Calculated properties

Crystal; Space group; Theory; Result
U4Re7Si6; Im-3m; DFT (r2SCAN); "elastic stiffness C11 374 GPa; elastic stiffness C12 133 GPa; elastic stiffness C44 120 GPa"
CeNiGe2; Cmcm; DFT (r2SCAN); "elastic stiffness C44 69.6 GPa; elastic stiffness C55 51.5 GPa; elastic stiffness C66 60.8 GPa"